Ba6Ag2Zn (space group Immm) | r2SCAN meta-GGA | energy above hull: 29 meV/atom | cohesive energy: 2.30 eV/atom | states at Fermi level: 0.62 per eV per atom | unenhanced Sommerfeld coefficient: 13.23 mJ/(mol K²) | density: 4.66 g/cm³
Zr4CSb2N (space group P-3m1, trigonal) | r2SCAN meta-GGA | energy above hull: 98 meV/atom | cohesive energy: 6.11 eV/atom | states at Fermi level: 0.45 per eV per atom | unenhanced Sommerfeld coefficient: 8.40 mJ/(mol K²) | density: 7.41 g/cm³ | formation energy with spin-orbit coupling: -1.076 eV/atom
Pt3Ce (space group Pm-3m, cubic) | r2SCAN meta-GGA | energy above hull: 0.0 meV/atom | cohesive energy: 6.26 eV/atom | states at Fermi level: 0.51 per eV per atom | unenhanced Sommerfeld coefficient: 4.84 mJ/(mol K²) | density: 16.9 g/cm³ | formation energy with spin-orbit coupling: -0.972 eV/atom
Pd13Ge2 (space group P-1, triclinic) | r2SCAN meta-GGA | energy above hull: 32 meV/atom | cohesive energy: 4.29 eV/atom | states at Fermi level: 0.65 per eV per atom | unenhanced Sommerfeld coefficient: 23.1 mJ/(mol K²) | density: 11.33 g/cm³